Compound, Symmetry, Case, Theory, WF [eV]
Fe4CoAl2, R-3m, (11-20) surface, r2SCAN, 4.74
W3SiC, Cmcm, (1 3 0) facet, r2SCAN, 4.47